Calculated properties

r2SCAN run on HfFe9Ge4Si2Bi (R3m) finished: net magnetic moment μ = 0.47 Bohr magnetons per atom
r2SCAN run on La2YRh4Ge3 (P-4m2) finished: average interband ε₂ between 800 and 2500 nm = 29